First-principles data

Ba$_{3}$As$_{2}$P (P$\bar{6}$2m, no. 189); r2SCAN+rVV10; mean Ba on-site force constant 69 N/m; mean As on-site force constant 80 N/m; mean P on-site force constant 93 N/m